Simulation summary

[r2SCAN meta-GGA] NbRu₄Al₃ (space group P4/mmm): volume of the unit cell (Z = 1) = 111.2 Å³
[r2SCAN meta-GGA] TaIrAl (space group I4mm): volume of the unit cell (6 atoms) = 91.20 Å³, volume per atom = 15.20 Å³
[r2SCAN meta-GGA] Ba3Ir4Sn4 (space group I-43m): volume of the unit cell (22 atoms) = 561.0 Å³
[PET-OMat-S (machine-learned potential)] MoFe₂B₄ (space group Immm): volume of the unit cell = 116.1 Å³, number of formula units Z = 2
[r2SCAN meta-GGA] InTeS₂ (space group R3̄m): volume of the unit cell (hexagonal axes) = 306.8 Å³, number of formula units Z = 3, volume per atom = 25.56 Å³
[r2SCAN+rVV10] ScTeI (space group Pmmn): volume of the unit cell = 201.8 Å³, number of formula units Z = 2
[PET-OMat-S (machine-learned potential)] UB₂ (space group P6/mmm): volume of the unit cell (3 atoms) = 33.02 Å³
[r2SCAN meta-GGA] Ra₂SrTeO₆ (space group Fm3̄m): volume of the unit cell (Z = 4) = 657.2 Å³
[optB88-vdW] Ga3AlN2P2 (space group P3m1): volume of the unit cell (8 atoms) = 127.5 Å³, volume per atom = 15.94 Å³
[PET-MAD-S 1.6 (machine-learned potential)] ZrTaNb₂N₄ (space group P3m1): volume of the unit cell (8 atoms) = 87.74 Å³
[r2SCANh] Mg₁₆W₇TeO₄₀ (space group Fmm2): volume of the unit cell = 3044 Å³, number of formula units Z = 4, volume per atom = 11.89 Å³
[B3LYP] Ag2ZnSnS4 (space group I-42m): volume of the unit cell = 391.4 Å³, number of atoms in the cell = 16
[r2SCAN+rVV10] HgF2·H2O (space group Pcca): volume of the unit cell = 490.1 Å³, number of formula units Z = 8
[DFT (PBEsol)] RbAgIn2Br8 (space group P-1): volume of the unit cell = 369.5 Å³, number of formula units Z = 1, volume per atom = 30.79 Å³
[r2SCAN+U+rVV10] Rb₃Mn₂InCl₉ (space group P3̄m1): volume of the unit cell = 405.3 Å³, number of atoms in the cell = 15, volume per atom = 27.02 Å³
[DFT (PBEsol)] AgCu2Sn (space group Pmm2): volume of the unit cell = 123.2 Å³, number of atoms in the cell = 8
[r2SCAN meta-GGA] NaIrO₂ (space group R3̄m): volume of the unit cell (hexagonal axes, Z = 3) = 132.6 Å³
[DFT (PBEsol)] BaTa2As2O11 (space group R-3m): volume of the unit cell (hexagonal axes) = 742.4 Å³, number of formula units Z = 3
[DFT (PBEsol)] ScAgTiSe4 (space group Imma): volume of the unit cell (28 atoms) = 642.9 Å³, volume per atom = 22.96 Å³
[r2SCAN meta-GGA] C15 LuFe₂ (space group Fd3̄m): volume of the unit cell = 375.4 Å³, number of formula units Z = 8, volume per atom = 15.64 Å³
[r2SCAN meta-GGA] La₂CuBr (space group Fm3̄m): volume of the unit cell = 417.4 Å³, number of formula units Z = 4
[r2SCAN meta-GGA] CaSe (space group P6₃/mmc): volume of the unit cell = 106.5 Å³, number of formula units Z = 2
[DFT-LDA] BeZn₂HgTe₄ (space group P4̄2m): volume of the unit cell (8 atoms) = 216.9 Å³
[r2SCAN meta-GGA] TiTa₂Nb₆ (space group P3̄1m): volume of the unit cell = 160.9 Å³, number of atoms in the cell = 9, volume per atom = 17.87 Å³